Simulation summary

Zr2Ge in I4/mcm; DFT (r2SCAN); cell volume V (12 atoms) 240.5 Å³
mullite-type BiMn2O5; B3LYP; cell volume V (Z = 4) 383.0 Å³
CdHg2Se3 in P3m1, no. 156; DFT (r2SCAN); cell volume V (6 atoms) 175.9 Å³
Y4InSeS2 in I-4m2, no. 119; DFT (r2SCAN); cell volume V 386.5 Å³; number of atoms in the cell 16
Na2Ba2UO2S4 in P-1, no. 2; DFT (PBEsol); cell volume V 249.6 Å³; number of atoms in the cell 11; volume per atom 22.69 Å³
Pb2SnSiSb4 in I-4, no. 82; DFT (PBEsol); cell volume V 438.0 Å³; number of atoms in the cell 16
BaTiO3 in P21/m; DFT (r2SCAN); cell volume V (10 atoms) 192.3 Å³
lithium hydride in P63/mmc, no. 194; DFT (PBE); cell volume V (4 atoms) 37.89 Å³
VRu in P4/nmm, no. 129; LAK; cell volume V (Z = 2) 56.01 Å³
Cu4AgAl in C2/m, no. 12; hybrid DFT (HSE06); cell volume V (Z = 2) 160.3 Å³; volume per atom 13.35 Å³
Na2NiO2 in I4/mmm; DFT (PBEsol) (remark: not the ground state); cell volume V (Z = 2) 139.1 Å³
AgAlSeS in I212121; r2SCAN+rVV10; cell volume V 360.2 Å³; number of formula units Z 4